DFT results

When ScRu$_{2}$In in P4/mmm is calculated with r2SCAN, the volume of the conventional unit cell is 65.36 Å³ and the number of atoms in the cell is 4.

We ran PBEsol on In$_{2}$GaAl$_{2}$P$_{5}$ in R3m and found that its volume of the conventional unit cell (hexagonal axes) is 668.6 Å³ and its number of atoms in the cell is 30.